Re2C (space group P63/mmc) by PBEsol, at 300 K with vibrations, on the crystal relaxed again in that -> cell volume (Z = 2) 68.70 Å³
Zn₄Mg₂S₃Te₃ (space group P3m1) by PET-OMAD-S (machine-learned potential) -> cell volume 297.2 Å³, number of atoms in the cell 12